DFT results

compound & space group & theory & compression modulus [GPa] \\
\hline
Sr(OH)2 & Pnma & r²SCAN & 43 \\